At the HSE level, Bi3Sb3Te8 (C2/m) shows a volume of the unit cell of 960.1 Å³, a number of formula units Z of 2 and a volume per atom of 34.29 Å³.
According to r²SCAN, Ba3Al2P4 (Pnma) has a volume of the unit cell of 986.8 Å³ and a number of formula units Z of 4.
At the GGA-PBEsol level, the cobalt ruthenium phosphide CoRuP (Pnma) shows a volume of the unit cell of 135.2 Å³, a number of formula units Z of 4 and a volume per atom of 11.27 Å³.
According to PET-OMat-S+D3(BJ) (machine-learned potential), MgZnSe2 (P3m1) has a volume of the unit cell of 97.14 Å³ and a number of atoms in the cell of 4.
According to r²SCAN, InGeSiAs (Cc) has a volume of the unit cell of 392.5 Å³ and a number of atoms in the cell of 16.
According to PET-OMAD-S (machine-learned potential), HfN (P63/mmc) has a volume of the unit cell (4 atoms) of 45.37 Å³.
According to vdW-DF2, CaRhCoSnSi (Imm2) has a volume of the unit cell (Z = 2) of 199.7 Å³.
According to MACE-MPA-0 (machine-learned potential), Al4AsN3 (Cm) has a volume of the unit cell of 212.9 Å³, a number of atoms in the cell of 16 and a volume per atom of 13.31 Å³.
According to r2SCAN+rVV10, the calcium lanthanum tin oxide CaLa2SnO (P4/mmm) has a volume of the unit cell (Z = 1) of 123.1 Å³.
According to GGA-PBEsol, brookite (titania) has a volume of the unit cell (Z = 8) of 256.0 Å³.
At the r²SCAN level, the Ti-Co compound TiCo5 (Cmmm) shows a volume of the unit cell of 136.8 Å³ and a number of formula units Z of 2.
According to rev-vdW-DF2, InAl4GaSe5S (Cm) has a volume of the unit cell of 606.1 Å³, a number of formula units Z of 2 and a volume per atom of 25.26 Å³.
At the r²SCAN level, Ba3Zr2S7 (I4/mmm) shows a volume of the unit cell of 646.8 Å³ and a number of atoms in the cell of 24.
According to PET-OMAD-S (machine-learned potential), Rb2CdCl2Br2 (I4/mmm) has a volume of the unit cell (Z = 2) of 455.8 Å³ and a volume per atom of 32.56 Å³.
According to vdW-DF2, calcium silicon nitride (CaSiN2) (Pbca) has a volume of the unit cell (Z = 16) of 812.8 Å³.
At the GGA-PBEsol level, Sr2Pb2Mg2P2BiSb (Cm) shows a volume of the unit cell of 566.3 Å³ and a number of formula units Z of 2.